[Boltzmann equation in r²SCAN+U] wolframite NiO4W: κC/(κP + κC) at room temperature (r2SCAN+U phonon BTE) = 3.20 %, mean fractional phonon linewidth ⟨Γ/ω⟩ at room temperature from r²SCAN+U = 1.6 %